Compound & Method & G0W0 quasiparticle lifetime of electrons 2 eV above the Fermi level [fs] & hot-electron inelastic mean free path at 2 eV calculated with G0W0 [nm] & hot-electron inelastic mean free path at 5 eV calculated with G0W0 [nm] & hot-hole lifetime at 2 eV (G0W0) [fs] & Inelastic mean free path (IMFP) of 2 eV holes from G₀W₀ [nm] \\
\hline
shandite-type Pd$_3$Tl$_2$S$_2$ & G0W0@r2SCAN & 7.3 & 5.4 & 1.1 & 3.8 & 0.58 \\